Simulation summary

- RbSc2Hf5N8 in P63/mmc: r2SCAN volume of the unit cell (32 atoms) 401.9 Å³, volume per atom 12.56 Å³
- zirconium silicon selenide in P4/nmm, no. 129: MACE-MPA-0+D3(BJ) (machine-learned potential) volume of the unit cell (Z = 2) 106.9 Å³, volume per atom 17.81 Å³